Hf2Fe3Ir (space group P63/mmc, no. 194)
functional: phonons alone in PBEsol, with the spins held in order, at 300 K
phonon-limited mean free path of electrons at 300 K: 2.4 nm
phonon-limited resistivity at 300 K: 69.94 μΩ cm